Calculations on LaZnGa (P63mc, no. 186) with r2SCAN (remark: metallic, and in good metals electrons carry most of the heat) yield a bulk over shear modulus of 1.51, a longitudinal sound speed of 4.35 km/s, a transverse sound speed of 2.58 km/s, a mean sound speed of 2.85 km/s, a Debye temperature of 298 K and a minimum lattice thermal conductivity of 0.65 W/(m K).